DFT results

Calculations on C11H14ClNO2 (space group P2_1) with DFT-HSE06 yield a calculated bandgap of 5.10 eV.
With DFT-PBEsol, we obtain for AlHfIr2 (space group Fm-3m) a calculated bandgap of 0.00 eV.